DFT results

Y₄SiAsSe₂ [P2/m] / r²SCAN / volume of the conventional unit cell 197.1 Å³ / number of atoms in the cell 8 / volume per atom 24.64 Å³
TaNb2Se5 [R3m] / r2SCAN+rVV10 / conventional cell volume (hexagonal axes, Z = 24) 4082 Å³
Zn₅CdB₂P₂O₁₄ [P1] / r²SCAN / unit cell volume 270.1 Å³ / number of formula units Z 1
CaBi [P63/mmc] / r²SCAN / volume of the conventional unit cell (4 atoms) 139.1 Å³
K₂AgRhF₆ [Fm3̄m] / BLYP / cell volume 689.5 Å³ / number of formula units Z 4
Sr2TiNbO6 [P4/mmm] / vdW-DF-cx / cell volume V (10 atoms) 125.0 Å³
Au3In [Pm-3m] / GGA-PBE / volume of the conventional unit cell (Z = 1) 75.83 Å³ / volume per atom 18.96 Å³
Zr₅AgIn₄ [P4/mmm] / r²SCAN / unit cell volume 214.7 Å³ / number of atoms in the cell 10
La₈Ir₂₄Al₁₅Ge [Cmm2] / r²SCAN / volume of the unit cell (Z = 2) 1682 Å³
BaAg₂SnTe₄ [I222] / r2SCAN+rVV10 / unit cell volume 536.0 Å³ / number of atoms in the cell 16
RbAlGeBr6 [P312] / LAK / unit-cell volume 313.6 Å³ / number of formula units Z 1 / volume per atom 34.84 Å³
Al₂TeO₆ [P3̄1m] / HSE / cell volume V (9 atoms) 82.64 Å³ / volume per atom 9.182 Å³
MgCd₃S₂Te₂ [Cm] / GGA-PBEsol / volume of the unit cell 456.1 Å³ / number of formula units Z 2 / volume per atom 28.50 Å³
BaHf₄N₆ [Cmcm] / HSE / unit cell volume (Z = 4) 594.9 Å³
C54 TiGe₂ / HSE03 / cell volume V 377.7 Å³ / number of atoms in the cell 24
NaPdIn₂ [Fm3̄m] / r²SCAN / cell volume (16 atoms) 314.4 Å³
NiCuIn [P3m1] / GGA-PBEsol / unit-cell volume 43.94 Å³ / number of atoms in the cell 3
CdZn₅S₃O₃ [P3m1] / DFT-LDA / unit cell volume (12 atoms) 186.2 Å³
Ta₃Hg₂C₂ [R3̄m] / r²SCAN / unit cell volume (hexagonal axes) 316.3 Å³ / number of formula units Z 3
Th₂ZnSi₃ [Imm2] / r²SCAN / conventional cell volume 249.0 Å³ / number of formula units Z 2 / volume per atom 20.75 Å³
ZnHg2SSe2 [P3m1] / r²SCAN / unit cell volume 127.3 Å³ / number of formula units Z 1
ZnScGaO₄ [R3m] / HSE / unit cell volume (hexagonal axes) 236.9 Å³ / number of atoms in the cell 21
PbCu2O2 [C2/c] / PBE0 / unit cell volume 310.2 Å³ / number of formula units Z 4
Ta2TiC3 [I4/mmm] / r²SCAN / cell volume 129.8 Å³ / number of atoms in the cell 12 / volume per atom 10.82 Å³
NaCu₆InO₈ [Pm3̄] / r2SCAN+U / unit cell volume (16 atoms) 167.4 Å³
LaCo₂ [R3m] / r²SCAN / unit-cell volume (hexagonal axes) 301.7 Å³ / number of formula units Z 6
ZnSn₄ [I4/mmm] / r²SCAN / conventional cell volume (10 atoms) 265.2 Å³
NaGdSi2N4 [I-4] / r²SCAN / cell volume V 187.5 Å³ / number of formula units Z 2
Mo₄SSe₆Te [Pm] / SevenNet-l3i5+D3(BJ) (machine-learned potential) / volume of the conventional unit cell 242.3 Å³ / number of formula units Z 1
KBiZr₂O₆ [R3] / r²SCAN / unit-cell volume (hexagonal axes, 30 atoms) 431.0 Å³ / volume per atom 14.37 Å³
Hf₃ZrZnGa₁₁ [P4mm] / r²SCAN / cell volume V (16 atoms) 267.5 Å³
MgZn₃Se₄ [Pmm2] / PET-OMat-S (machine-learned potential) / unit cell volume (8 atoms) 195.5 Å³ / volume per atom 24.44 Å³